compound; symmetry; system; theory; remark; barrier to splitting adsorbed N2 in RPBE [eV]
Ca2 Ga1 Ge4 Ni1 Y4; No. 11; (001)-oriented surface; RPBE; on (001), next to Ni and Y; 1.07